First-principles data

Task: estimate the DFT (r2SCAN) result for CrAu4Zn3 (R-3m).
Answer: elastic constant (C11) 186 GPa, elastic constant (C12) 113 GPa, elastic constant (C13) 95.1 GPa, elastic constant (C33) 189 GPa, elastic constant (C44) 20.6 GPa and elastic constant (C14) -20.7 GPa

Task: estimate the DFT (r2SCAN) result for La2RhAgAu (P21/m).
Answer: reflectance (450 nm) 49 %, reflectance (550 nm) 48 %, reflectance (633 nm) 50 % and reflectance (650 nm) 51 %

Task: estimate the DFT (r2SCAN) result for RaV12S16 (Cm).
Answer: mean Bader charge (Ra) 1.64 e, mean Bader charge (V) 1.41 e and mean Bader charge (S) -1.16 e

Task: estimate the DFT (r2SCAN) result for CsS2O4 (P21/c).
Answer: electron mass (along a) 5.7 m_e

Task: estimate the DFT (r2SCAN) result for Sr3Ir3Si2 (Pnma).
Answer: states at the Fermi level per eV per atom of its element (Sr 4d) 0.27, states at the Fermi level per eV per atom of its element (Ir 5d) 0.42 and states at the Fermi level per eV per atom of its element (Si 3p) 0.38

Task: estimate the GFN1-xTB (tight binding) result for Ga3AlSbAs3 (Amm2).
Answer: elastic Debye temperature 263.9 K

Q: What does DFT (r2SCAN) give for Ba3PtO6 (C2/m)?
A: The resistivity times mean free path along worst axis is 110 ×10⁻¹⁶ Ω m² and the spin polarisation of current is -100 %.

Q: What does DFT (PBEsol) give for Sr2Ag (Pnnm)?
A: The volume is 42 Å³/atom.

Task: estimate the DFT (r2SCAN) result for LaSbO (C2/m).
Answer: interband ε2 (3 eV) 11 and interband ε2 (5 eV) 6.2

Task: estimate the DFT (r2SCAN) result for Ag4Bi2O5 (Pnna).
Answer: electron mass (along b) 0.78 m_e, electron mass (along c) 2.0 m_e and electron mass (along a) 2.2 m_e

Q: What does DFT (r2SCAN) give for In3GaN4 (Cm)?
A: The bulk modulus is 150 GPa.

Task: estimate the r2SCAN shifted to the HSE06 gap result for LuYSi2O7 (C2).
Answer: refractive index at long wavelengths 1.72, electronic permittivity 2.96, refractive index at 589 nm 1.74, birefringence at long wavelengths 0.050, birefringence at 589 nm 0.052 and Abbe number 66